orthorhombic Ru₆V₅Zn [Cmmm, no. 65] by r2SCAN → unit cell volume 319.4 Å³, number of atoms in the cell 24, volume per atom 13.31 Å³
tetragonal BiHfSb [P4/nmm, no. 129] by r2SCAN → cell volume (Z = 2) 156.0 Å³
rock-salt CNb [Fm3̄m, no. 225] by PET-MAD-S 1.6 (machine-learned potential) → conventional cell volume (Z = 4) 91.13 Å³, volume per atom 11.39 Å³
triclinic AlAu₃O₆ [P1̄, no. 2] by PBEsol (remark: doubtful: it relaxed to a cell whose proportions differ from the given one's by over 8%) → cell volume V 121.5 Å³, number of atoms in the cell 10
rhombohedral Ag₂F₆KRh [R3̄, no. 148] by PBEsol → unit-cell volume (hexagonal axes, Z = 3) 464.4 Å³
BaAu4Ga4 [I4/m] by r2SCAN → cell volume V 386.3 Å³, number of formula units Z 2
tetragonal AgTi₂ [I4/mmm, no. 139] by r2SCAN → cell volume V (6 atoms) 102.5 Å³
InGaO3 [Cm] by PBEsol → unit cell volume (Z = 4) 240.7 Å³, volume per atom 12.03 Å³
tetragonal BiS₃Y₄ [I4/mmm, no. 139] by vdW-DF3-opt1 → unit cell volume (Z = 2) 372.9 Å³
orthorhombic MgSb₂Si [Pna2₁, no. 33] by MACE-MPA-0 (machine-learned potential) → cell volume V (16 atoms) 497.5 Å³
monoclinic ordered Mg₀.₆Zn₀.₁Cd₀.₃ [Cm, no. 8] by PET-MAD-S 1.6 (machine-learned potential) → cell volume V (20 atoms) 431.3 Å³, volume per atom 21.57 Å³
tetragonal SSeSr₂ [P4/mmm, no. 123] by MACE-MPA-0+D3(BJ) (machine-learned potential) → unit cell volume 114.1 Å³, number of formula units Z 1